DFT results

Task: estimate the DFT (r2SCAN) result for cubic Lu$_{13}$Pd$_6$ [Im$\bar{3}$, No. 204].
Answer: volume of the unit cell 944.7 Å³ and number of atoms in the cell 38

Task: estimate the vdW-DF3-opt1 result for tetragonal CaAg$_3$Ge [P4mm, No. 99].
Answer: volume of the unit cell 102.6 Å³ and number of formula units Z 1

Task: estimate the DFT (r2SCAN) result for SrRh2O4 [Pmmn].
Answer: volume of the unit cell 185.5 Å³, number of atoms in the cell 14 and volume per atom 13.25 Å³

Task: estimate the CHGNet 0.3.0 (machine-learned potential) result for tetragonal TiTaO$_4$ [P$\bar{4}$m2, No. 115].
Answer: volume of the unit cell 64.43 Å³ and number of atoms in the cell 6

Q: What does DFT (r2SCAN) give for Tl4MoO5 [P213]?
A: The volume of the unit cell (40 atoms) is 1002 Å³ and the volume per atom is 25.06 Å³.

Q: What does r2SCAN+D4 give for monoclinic (C$_2$H$_8$N)$_2$(Br$_2$)Br$_2$ [C2/m, No. 12]?
A: The volume of the unit cell (Z = 2) is 624.0 Å³ and the volume per atom is 12.00 Å³.

Task: estimate the SevenNet-0 (machine-learned potential) result for Cs2MgH4 [I4/mmm].
Answer: volume of the unit cell (14 atoms) 285.0 Å³

Q: What does DFT (PBEsol) give for galena (PbS)?
A: The volume of the unit cell (8 atoms) is 205.8 Å³.

Task: estimate the DFT (r2SCAN) result for tetragonal EuPtSn$_2$Si [I4mm, No. 107].
Answer: volume of the unit cell (Z = 2) 228.9 Å³

Task: estimate the DFT (PBE) result for cubic AlN [F$\bar{4}$3m, No. 216].
Answer: volume of the unit cell 85.37 Å³ and number of atoms in the cell 8

Q: What does r2SCAN+rVV10 give for Y4GaTe3 [P2/c]?
A: The volume of the unit cell is 455.8 Å³ and the number of atoms in the cell is 16.

Q: What does PBE+U give for rhombohedral GaCrO$_3$ [R3c, No. 161]?
A: The volume of the unit cell (hexagonal axes, 30 atoms) is 305.5 Å³.

Q: What does MACE-MPA-0 (machine-learned potential) give for tetragonal Zr$_5$Ni$_4$Al [P4/m, No. 83]?
A: The volume of the unit cell is 172.0 Å³, the number of formula units Z is 1 and the volume per atom is 17.20 Å³.

Task: estimate the DFT (PBEsol) result for YCoRuGe2 [I-4m2].
Answer: volume of the unit cell (Z = 2) 163.3 Å³

Q: What does PET-MAD-S 1.6 (machine-learned potential) give for Ta2V3Re6Si [Amm2]?
A: The volume of the unit cell (Z = 2) is 349.4 Å³.

Q: What does PET-OMat-S (machine-learned potential) give for tetragonal SrNiGa$_3$ [I4mm, No. 107]?
A: The volume of the unit cell is 197.0 Å³ and the number of atoms in the cell is 10.

Q: What does DFT (PBEsol) give for MnAu3Mg [P21/m]?
A: The volume of the unit cell (10 atoms) is 164.1 Å³.

Q: What does hybrid DFT (HSE06) give for tetragonal LaPtAs [I4$_1$md, No. 109]?
A: The volume of the unit cell (Z = 4) is 270.7 Å³.

Q: What does DFT (r2SCAN) give for Fr5Pb2F9 [I4/mmm]?
A: The volume of the unit cell (Z = 2) is 843.5 Å³ and the volume per atom is 26.36 Å³.

Task: estimate the hybrid DFT (HSE06) result for CaAu2Al [P63/mmc].
Answer: volume of the unit cell 168.2 Å³, number of atoms in the cell 8 and volume per atom 21.02 Å³

Task: estimate the MACE-MPA-0 (machine-learned potential) result for rhombohedral Cs$_2$BrCl [R$\bar{3}$m, No. 166].
Answer: volume of the unit cell (hexagonal axes) 557.7 Å³ and number of formula units Z 3

Task: estimate the vdW-DF-cx result for K2CdI2F2 [I4/mmm].
Answer: volume of the unit cell (14 atoms) 372.3 Å³

Q: What does SevenNet-0 (machine-learned potential) give for orthorhombic BaMgO$_2$ [Pnma, No. 62]?
A: The volume of the unit cell (16 atoms) is 261.8 Å³.

Q: What does hybrid DFT (HSE06) give for tetragonal Nb$_3$Ru$_4$Ir [I4/mmm, No. 139]?
A: The volume of the unit cell is 241.9 Å³ and the number of formula units Z is 2.